At the r2SCAN+rVV10 level, Ta2Si(101)/CaO(100) shows a shortest distance across the interface of 2.10 angstrom and a dipole-induced potential shift at the interface of 2.85 eV. According to r2SCAN+rVV10 with HSE06 band edges, a film of AlP(110) on Gd2O3(110) (remark: 4f levels left out) has a valence band offset (film relative to the substrate) of 2.76 eV and a conduction band offset (film relative to the substrate) of -0.37 eV. At the r2SCAN+rVV10 level, amorphous 67.5SiO₂-32.5B₂O₃ (mol%) (remark: a learned potential made the glass; the cells have voids) shows a harmonic lattice specific heat C_V at 500 K of 1.07 J/(g K) and a harmonic lattice specific heat C_V at 600 K of 1.15 J/(g K). According to PBEsol, La2Pd4Al3Si (P-4m2, #115) (on the lattice of La2Pd4Ga3Si) (remark: doubtful) has a DOS within ~0.2 eV of E_F of 0.643 states/eV per atom. At the HSE06 level, a silver monovacancy in Dy3AgGeS7 (P6_3, #173) (remark: 4f levels left out) shows a (1+/0) defect level above the top of the valence band of 0.33 eV, a (1+/0) defect level below the bottom of the conduction band of 2.60 eV, a (0/1-) defect level above the top of the valence band of 0.69 eV and a (0/1-) defect level below the bottom of the conduction band of 2.24 eV. According to HSE06, GeAsP (P2_1, #4) has an electronic part of the relative permittivity (ε_el) of 11.3, a n of 3.37, a n_max − n_min of 0.265, a below-bandgap Fresnel reflectance of 0.294 and an electronic polarizability α_e of 12.5 Å³ per formula unit. At the r2SCAN level, TiMnGa4 (P4/mmm, #123) shows a Ti 3d projected DOS at the Fermi level (states/eV per Ti atom) of 0.31, a Mn 3d projected DOS at the Fermi level (states/eV per Mn atom) of 0.19, a Ga 4s projected DOS at the Fermi level (states/eV per Ga atom) of 0.005 and a Ga 4p projected DOS at the Fermi level (states/eV per Ga atom) of 0.059. At the r2SCAN+rVV10 level, BaYS2F (P4/mmm, #123) shows an energy above hull (E_hull) of 48 meV per atom, an E_coh per atom of 5.72 eV/atom and a mass per unit volume of 4.18 g/cm³.